{"formula": "strontium zinc aluminum silicide (SrZn2AlSi)", "sg": "I4mm", "xc": "r²SCAN+D3(BJ)", "volume of the conventional unit cell [Å³]": 194.1, "number of atoms in the cell": 10}
{"formula": "platinum cobalt copper oxide (Pt4CoCu3O8)", "sg": "R-3m", "xc": "PBEsol", "volume of the conventional unit cell (hexagonal axes) [Å³]": 512.7, "number of atoms in the cell": 48, "volume per atom [Å³]": 10.68}
{"formula": "GdOF", "sg": "Fddd", "xc": "PBE+U", "volume of the conventional unit cell [Å³]": 749.3, "number of formula units Z": 16}
{"formula": "HgZn3Te4", "sg": "Cm", "xc": "r²SCAN+D3(BJ)", "volume of the conventional unit cell [Å³]": 473.6, "number of atoms in the cell": 16}